| compound | symmetry | functional | result |
|---|---|---|---|
| AgZnAlSe3 | P1 | HSE06 | cell volume V 145.8 Å³; number of formula units Z 1 |
| BaLu2O4 | Fd-3m | r2SCAN | volume of the unit cell (Z = 8) 937.4 Å³ |